{"compound": "SrCaY4Ag4Au2", "space_group": "Imm2", "method": "MACE-MPA-0 (machine-learned potential)", "unit cell volume [Å³]": 603.6, "number of formula units Z": 2}